Simulation summary

Task: estimate the DFT-r2SCAN result for Sc2MgHf (space group R-3m).
Answer: calculated density 5.13 g/cm3, energy of cohesion 4.01 eV per atom and D(E_F) 0.718 per eV per atom